According to WC, tetragonal Ag2PS4 (space group I-42m) has an energy of formation of -0.14 eV per atom.
According to r2SCAN, the (201) surface of Zr4PSe5 (space group C2/m) (ending in Se over Zr and Zr) has a work function of 4.45 eV.
According to r2SCAN, SrAg2GaSn (space group I4mm) has a field gradient Vzz (Ga) of 1.88 ×10²¹ V/m², a field gradient's asymmetry (Ga) of 0.00, a quadrupole coupling size (Ga) of 7.77 MHz, a highest NQR line (Ga) of 3.89 MHz, a field gradient Vzz (Sn) of 7.96 ×10²¹ V/m² and a field gradient's asymmetry (Sn) of 0.00.
According to optB86b-vdW, orthorhombic MoIrAl (space group Imma) has a density of states within about 0.2 eV of the Fermi level of 0.702 states/eV per atom.